r2SCAN+rVV10 run on Zr2N2ICl [R-3m, #166] finished: formation enthalpy = -1.91 eV/atom
r2SCAN meta-GGA run on Mg3SiSe4I2 [Pnma, #62] finished: formation enthalpy = -1.09 eV/atom